Al<sub>2</sub>GeO in I-42d, tetragonal / r2SCAN + SOC (remark: The undoped crystal's own electrons and holes change the coefficient by 10 μV/K or more up to 10²⁰ per cm³ at 300 K, up to 10²¹ at 600 K and up to 10²¹ at 900 K, and the second set's often at heavier doping and lower temperature too. Those values hang on the overlap, and on giving electrons and holes the same relaxation time. r2SCAN can close a real gap. HSE06 gives these bands no gap) / intrinsic Seebeck coefficient at room temperature: 11 uV/K / intrinsic Seebeck coefficient at 600 K: 16 uV/K / intrinsic Seebeck coefficient at 900 K: 18 uV/K
CdInAsS in R3m, rhombohedral / r2SCAN + SOC (remark: The undoped crystal's own electrons and holes change the coefficient by 10 μV/K or more up to 10¹⁸ per cm³ at 600 K and up to 10¹⁹ at 900 K, and the second set's often at heavier doping and lower temperature too. Those values, of which some even have their sign reversed, hang on the gap, and on giving electrons and holes the same relaxation time. r2SCAN usually makes a gap too narrow. HSE06 gives these bands a gap of 0.80 eV) / intrinsic a-axis thermopower at room temperature: -349 uV/K / intrinsic a-axis thermopower at 600 K: -223 uV/K / intrinsic a-axis thermopower at 900 K: -150 uV/K / S<sub>c</sub> (undoped, 300 K): -822 uV/K / S<sub>c</sub> (undoped, 600 K): -453 uV/K / S<sub>c</sub> (undoped, 900 K): -331 uV/K
Sc<sub>2</sub>Se<sub>2</sub>S in C2/m, monoclinic / HSE06 + SOC / undoped Seebeck coefficient along the best-conducting direction at 900 K: -183 uV/K / Seebeck coefficient α without doping (second most conductive axis, T = 900 K): -151 uV/K / intrinsic thermopower along the third most conductive direction at 900 K: -41 uV/K
Cu<sub>3</sub>GaAl<sub>2</sub>Se<sub>6</sub> in C2, monoclinic / r2SCAN + SOC (remark: The undoped crystal's own electrons and holes change the coefficient by 10 μV/K or more up to 10¹⁸ per cm³ at 900 K, and the second set's often at heavier doping and lower temperature too. Those values hang on the gap, and on giving electrons and holes the same relaxation time. r2SCAN usually makes a gap too narrow. HSE06 gives these bands a gap of 1.87 eV) / undoped Seebeck coefficient along the best-conducting direction at 600 K: -665 uV/K / undoped Seebeck coefficient along the best-conducting direction at 900 K: -465 uV/K / Seebeck coefficient α without doping (second most conductive axis, T = 600 K): -708 uV/K / Seebeck coefficient α without doping (second most conductive axis, T = 900 K): -483 uV/K / intrinsic thermopower along the third most conductive direction at 600 K: -734 uV/K / intrinsic thermopower along the third most conductive direction at 900 K: -494 uV/K
cubic RuSe<sub>2</sub> / r2SCAN + SOC (remark: The undoped crystal's own electrons and holes change the coefficient by 10 μV/K or more up to 10¹⁹ per cm³ at 600 K and up to 10²⁰ at 900 K, and the second set's often at heavier doping and lower temperature too. Those values, of which some even have their sign reversed, hang on the gap, and on giving electrons and holes the same relaxation time. r2SCAN usually makes a gap too narrow. HSE06 gives these bands a gap of 1.24 eV) / intrinsic Seebeck coefficient at room temperature: -585 uV/K / intrinsic Seebeck coefficient at 600 K: -301 uV/K / intrinsic Seebeck coefficient at 900 K: -203 uV/K
Ta<sub>2</sub>Rh<sub>2</sub>InSb in I-42d, tetragonal / HSE06 + SOC / intrinsic Seebeck coefficient at 900 K: -199 uV/K
Au<sub>2</sub>B<sub>2</sub>SeS<sub>3</sub> in C2, monoclinic / r2SCAN + SOC / undoped Seebeck coefficient along the best-conducting direction at 900 K: -456 uV/K / Seebeck coefficient α without doping (second most conductive axis, T = 900 K): -332 uV/K / intrinsic thermopower along the third most conductive direction at 900 K: -497 uV/K
Sn<sub>4</sub>SeS<sub>3</sub> in Pm, monoclinic / HSE06 + SOC / intrinsic Seebeck coefficient at 600 K: -276 uV/K / intrinsic Seebeck coefficient at 900 K: -198 uV/K
CdZn<sub>2</sub>Te<sub>3</sub> in Cc, monoclinic / HSE06 + SOC / undoped Seebeck coefficient along the best-conducting direction at 900 K: -584 uV/K / Seebeck coefficient α without doping (second most conductive axis, T = 900 K): -584 uV/K / intrinsic thermopower along the third most conductive direction at 900 K: -573 uV/K
Ba3Si4 in P42/mnm / r2SCAN + SOC (remark: The undoped crystal's own electrons and holes change the coefficient by 10 μV/K or more up to 10¹⁹ per cm³ at 300 K, up to 10²⁰ at 600 K and up to 10²¹ at 900 K, and the second set's often at heavier doping and lower temperature too. Those values, of which some even have their sign reversed, hang on the gap, and on giving electrons and holes the same relaxation time. r2SCAN usually makes a gap too narrow. HSE06 gives these bands a gap of 0.33 eV) / intrinsic a-axis thermopower at room temperature: -46 uV/K / intrinsic a-axis thermopower at 600 K: -96 uV/K / intrinsic a-axis thermopower at 900 K: -140 uV/K / S<sub>c</sub> (undoped, 300 K): -182 uV/K / S<sub>c</sub> (undoped, 600 K): -88 uV/K / S<sub>c</sub> (undoped, 900 K): -88 uV/K
Ga<sub>2</sub>SbAs in I-42d, tetragonal / HSE06 + SOC / intrinsic Seebeck coefficient at 600 K: -579 uV/K / intrinsic Seebeck coefficient at 900 K: -396 uV/K
ScIr<sub>3</sub>Si<sub>7</sub> in R-3c, rhombohedral / r2SCAN + SOC (remark: The undoped crystal's own electrons and holes change the coefficient by 10 μV/K or more up to 10²⁰ per cm³ at 300 K, up to 10²⁰ at 600 K and up to 10²⁰ at 900 K, and the second set's often at heavier doping and lower temperature too. Those values, of which some even have their sign reversed, hang on the overlap, and on giving electrons and holes the same relaxation time. HSE06 gives these bands no gap) / intrinsic Seebeck coefficient at room temperature: -41 uV/K / intrinsic Seebeck coefficient at 600 K: -40 uV/K / intrinsic Seebeck coefficient at 900 K: -19 uV/K
rhombohedral Bi2Te3 in R-3m / r2SCAN + SOC (remark: The undoped crystal's own electrons and holes change the coefficient by 10 μV/K or more up to 10¹⁹ per cm³ at 300 K, up to 10²⁰ at 600 K and up to 10²⁰ at 900 K, and the second set's often at heavier doping and lower temperature too. Those values hang on the gap, and on giving electrons and holes the same relaxation time. r2SCAN usually makes a gap too narrow. HSE06 gives these bands a gap of 0.09 eV) / intrinsic a-axis thermopower at 600 K: -9 uV/K / S<sub>c</sub> (undoped, 300 K): 256 uV/K / S<sub>c</sub> (undoped, 600 K): 204 uV/K / S<sub>c</sub> (undoped, 900 K): 171 uV/K
Ag2HgSnTeS3 in Cm / r2SCAN + SOC (remark: The undoped crystal's own electrons and holes change the coefficient by 10 μV/K or more up to 10¹⁹ per cm³ at 300 K, up to 10²⁰ at 600 K and up to 10²⁰ at 900 K, and the second set's often at heavier doping and lower temperature too. Those values, of which some even have their sign reversed, hang on the gap, and on giving electrons and holes the same relaxation time. r2SCAN usually makes a gap too narrow. HSE06 gives these bands a gap of 0.66 eV) / intrinsic Seebeck coefficient at room temperature: -131 uV/K / intrinsic Seebeck coefficient at 600 K: -73 uV/K / intrinsic Seebeck coefficient at 900 K: -61 uV/K
Cu2BeGeS4 in I-42m / HSE06 + SOC / intrinsic Seebeck coefficient at 900 K: -223 uV/K
SrIn<sub>2</sub> in P6<sub>3</sub>/mmc, hexagonal / r2SCAN + SOC (remark: The undoped crystal's own electrons and holes change the coefficient by 10 μV/K or more up to 10²⁰ per cm³ at 300 K, up to 10²⁰ at 600 K and up to 10²⁰ at 900 K, and the second set's often at heavier doping and lower temperature too. Those values, of which some even have their sign reversed, hang on the overlap, and on giving electrons and holes the same relaxation time. r2SCAN can close a real gap. HSE06 gives these bands no gap) / intrinsic Seebeck coefficient at room temperature: -21 uV/K / intrinsic Seebeck coefficient at 600 K: -45 uV/K / intrinsic Seebeck coefficient at 900 K: -58 uV/K
MgHg2Cd2Se5 in I-4m2 / HSE06 + SOC / intrinsic a-axis thermopower at 600 K: -534 uV/K / intrinsic a-axis thermopower at 900 K: -347 uV/K / S<sub>c</sub> (undoped, 600 K): -738 uV/K / S<sub>c</sub> (undoped, 900 K): -509 uV/K
CdIn2SnAs4 in I-42m / HSE06 + SOC / intrinsic Seebeck coefficient at room temperature: -429 uV/K / intrinsic Seebeck coefficient at 600 K: -210 uV/K / intrinsic Seebeck coefficient at 900 K: -141 uV/K
La<sub>2</sub>Ti<sub>2</sub>O<sub>5</sub>Se<sub>2</sub> in C2/m, monoclinic / HSE06 + SOC / undoped Seebeck coefficient along the best-conducting direction at 900 K: 262 uV/K / Seebeck coefficient α without doping (second most conductive axis, T = 900 K): 288 uV/K
LiSi in I4<sub>1</sub>/a, tetragonal / r2SCAN + SOC (remark: The undoped crystal's own electrons and holes change the coefficient by 10 μV/K or more up to 10¹⁹ per cm³ at 300 K, up to 10²⁰ at 600 K and up to 10²⁰ at 900 K, and the second set's often at heavier doping and lower temperature too. Those values, of which some even have their sign reversed, hang on the gap, and on giving electrons and holes the same relaxation time. r2SCAN usually makes a gap too narrow. HSE06 gives these bands a gap of 0.23 eV) / intrinsic a-axis thermopower at room temperature: -85 uV/K / intrinsic a-axis thermopower at 600 K: -59 uV/K / intrinsic a-axis thermopower at 900 K: -41 uV/K / S<sub>c</sub> (undoped, 300 K): 8 uV/K / S<sub>c</sub> (undoped, 600 K): 13 uV/K / S<sub>c</sub> (undoped, 900 K): 8 uV/K
K<sub>2</sub>Cu<sub>2</sub>ThS<sub>4</sub> in C2/m, monoclinic / HSE06 + SOC / undoped Seebeck coefficient along the best-conducting direction at 900 K: 89 uV/K / Seebeck coefficient α without doping (second most conductive axis, T = 900 K): -1158 uV/K / intrinsic thermopower along the third most conductive direction at 900 K: 1052 uV/K
InTe in R-3m / HSE06 + SOC / intrinsic a-axis thermopower at 600 K: -467 uV/K / intrinsic a-axis thermopower at 900 K: -349 uV/K / S<sub>c</sub> (undoped, 600 K): 235 uV/K / S<sub>c</sub> (undoped, 900 K): 132 uV/K
HgZnS<sub>2</sub> in P-4m2, tetragonal / r2SCAN + SOC (remark: The undoped crystal's own electrons and holes change the coefficient by 10 μV/K or more up to 10¹⁸ per cm³ at 900 K, and the second set's often at heavier doping and lower temperature too. Those values hang on the gap, and on giving electrons and holes the same relaxation time. r2SCAN usually makes a gap too narrow. HSE06 gives these bands a gap of 1.54 eV) / intrinsic Seebeck coefficient at 600 K: -521 uV/K / intrinsic Seebeck coefficient at 900 K: -341 uV/K
Ti<sub>2</sub>FeNiSb<sub>2</sub> in R3m, rhombohedral / r2SCAN + SOC (remark: The undoped crystal's own electrons and holes change the coefficient by 10 μV/K or more up to 10¹⁹ per cm³ at 900 K, and the second set's often at heavier doping and lower temperature too. Those values hang on the gap, and on giving electrons and holes the same relaxation time. HSE06 gives these bands a gap of 1.50 eV) / intrinsic Seebeck coefficient at 600 K: 281 uV/K / intrinsic Seebeck coefficient at 900 K: 174 uV/K
Ba<sub>4</sub>SbPO in I4mm, tetragonal / r2SCAN + SOC (remark: The undoped crystal's own electrons and holes change the coefficient by 10 μV/K or more up to 10¹⁸ per cm³ at 900 K, and the second set's often at heavier doping and lower temperature too. Those values hang on the gap, and on giving electrons and holes the same relaxation time. r2SCAN usually makes a gap too narrow. HSE06 gives these bands a gap of 1.07 eV) / intrinsic Seebeck coefficient at 600 K: -157 uV/K / intrinsic Seebeck coefficient at 900 K: -159 uV/K
defect chalcopyrite CdGa<sub>2</sub>Te<sub>4</sub> in I-4, tetragonal / HSE06 + SOC / intrinsic a-axis thermopower at 900 K: -350 uV/K / S<sub>c</sub> (undoped, 900 K): -208 uV/K
PrCuSn in P6<sub>3</sub>/mmc, hexagonal / HSE06 / intrinsic a-axis thermopower at room temperature: -9 uV/K / intrinsic a-axis thermopower at 600 K: -19 uV/K / intrinsic a-axis thermopower at 900 K: -25 uV/K / S<sub>c</sub> (undoped, 300 K): 6 uV/K / S<sub>c</sub> (undoped, 600 K): 6 uV/K / S<sub>c</sub> (undoped, 900 K): -4 uV/K
hexagonal antiperovskite Ba3SbN in P63/mmc / r2SCAN + SOC (remark: The undoped crystal's own electrons and holes change the coefficient by 10 μV/K or more up to 10¹⁸ per cm³ at 900 K, and the second set's often at heavier doping and lower temperature too. Those values hang on the gap, and on giving electrons and holes the same relaxation time. r2SCAN usually makes a gap too narrow. HSE06 gives these bands a gap of 1.30 eV) / intrinsic Seebeck coefficient at 600 K: 66 uV/K / intrinsic Seebeck coefficient at 900 K: -11 uV/K
SrIr<sub>2</sub>P<sub>2</sub> in P3<sub>2</sub>21, trigonal / r2SCAN + SOC (remark: The undoped crystal's own electrons and holes change the coefficient by 10 μV/K or more up to 10¹⁸ per cm³ at 300 K, up to 10²⁰ at 600 K and up to 10²⁰ at 900 K, and the second set's often at heavier doping and lower temperature too. Those values, of which some even have their sign reversed, hang on the gap, and on giving electrons and holes the same relaxation time. r2SCAN usually makes a gap too narrow. HSE06 gives these bands a gap of 0.51 eV) / intrinsic a-axis thermopower at room temperature: -163 uV/K / intrinsic a-axis thermopower at 600 K: -144 uV/K / intrinsic a-axis thermopower at 900 K: -129 uV/K / S<sub>c</sub> (undoped, 300 K): 40 uV/K / S<sub>c</sub> (undoped, 600 K): 52 uV/K / S<sub>c</sub> (undoped, 900 K): 32 uV/K
CuPt-ordered GaAlAs<sub>2</sub> / HSE06 + SOC / intrinsic a-axis thermopower at 900 K: -529 uV/K / S<sub>c</sub> (undoped, 900 K): -412 uV/K
BaAgScSe<sub>2</sub>S in Cmcm, orthorhombic / HSE06 + SOC / intrinsic Seebeck coefficient at 900 K: -42 uV/K
NbNiAs in Pnma, orthorhombic / HSE06 + SOC / intrinsic a-axis thermopower at room temperature: 6 uV/K / intrinsic a-axis thermopower at 600 K: 3 uV/K / intrinsic a-axis thermopower at 900 K: -1 uV/K / S<sub>b</sub> (undoped, 300 K): 2 uV/K / S<sub>b</sub> (undoped, 600 K): -8 uV/K / S<sub>b</sub> (undoped, 900 K): -16 uV/K